Calculated properties

- hcp nickel: PET-OMat-S (machine-learned potential) volume of the unit cell (2 atoms) 21.63 Å³